First-principles data

antimony(V) chloride (SbCl5) (#194) by r2SCAN+rVV10 -> field gradient Vzz (Sb) -5.38 ×10²¹ V/m², field gradient's asymmetry (Sb) 0.00, quadrupole coupling size (Sb) 70.6 MHz, highest NQR line (Sb) 21.2 MHz